Computed values

When ordered Zn2AsI0.5Br0.5 [#82] (+1.6% biaxial strain in the (100) plane, other dimensions held) is calculated with r²SCAN, the calculated lowest direct band-gap energy E_dir is 1.670 eV.

When Cs3NbO4 [#44] is calculated with M06-HF, the calculated lowest direct band-gap energy E_dir is 10.69 eV.